Within r²SCAN, Au3PtBa8 in C222, no. 21 is found to have a DOS at E_F of 0.73 per eV per atom.
Within r²SCAN, ZrGe(0 1 0) surface in Cmcm, no. 63 is found to have a surface formation energy of 1.18 J m-2.
Bi3Ti4 in I-43d, no. 220 was studied in r²SCAN, where its size of the spin moment per titanium atom with spin-orbit interaction included equals 1.07 μ_B.
Within r²SCAN, Sc5CoPd4 in P4/mmm is found to have a CIELAB lightness of 69, a CIELAB a* of 9, a CIELAB yellow-blue coordinate b* of 7 and a CIELAB chroma C* of 12.
Within r2SCAN+rVV10 with HSE06 band edges, IrO2 (100) on a P (010) substrate (remark: this method failed a lab check: a barrier's change between two metals on one substrate) is found to have a Schottky barrier Φ_n of -0.05 eV and a Schottky barrier Φ_p of 0.44 eV.
Mo6SrTe6 in P-6, no. 174 was studied in r2SCAN+rVV10, where its ρ × λ (worst axis) equals 703 ×10⁻¹⁶ Ω m².
TiNiIrGa in F-43m was studied in r²SCAN, where its CBM effective mass equals 1.20 m_0.
Within r²SCAN, PrPdZn in P-62m (remark: metallic, and in good metals electrons carry most of the heat) is found to have a ratio of bulk modulus to shear modulus of 3.10, a longitudinal wave speed c_L of 3.86 km s⁻¹, a transverse wave speed c_T of 1.83 km s⁻¹, a v_m of 2.06 km s⁻¹, a Debye temperature θ_D of 222 K and an amorphous limit of the lattice thermal conductivity of 0.55 W/(m·K).
Electrons in In2Ga3As3S3 in Pmm2 was studied in r2SCAN + SOC, where its absolute Seebeck coefficient S(T = 900 K) at doping level N = 1e+18 cm⁻³ equals -393 μV K⁻¹, its absolute Seebeck coefficient S(T = 900 K) at doping level N = 1e+19 cm⁻³ equals -209 μV K⁻¹ and its absolute Seebeck coefficient S(T = 900 K) at doping level N = 1e+20 cm⁻³ equals -105 μV K⁻¹.
InZn2Hf in P4/mmm, no. 123 was studied in r²SCAN, where its Hf 5d partial density of states at the Fermi level per eV per Hf atom equals 0.82, its Zn 3d partial density of states at the Fermi level per eV per Zn atom equals 0.010, its In 5s partial density of states at the Fermi level per eV per In atom equals 0.007 and its In 5p partial density of states at the Fermi level per eV per In atom equals 0.17.
SnBa3N in P6_3/mmc, no. 194 was studied in r2SCAN+rVV10, where its magnetization equals 0.055 T and its spin polarization P at the Fermi energy equals -48 %.
Within GGA-PBEsol, the (010) surface of MgOsO4 in Cmmm (9.7 Å film) is found to have a surface formation energy of 0.72 J m-2.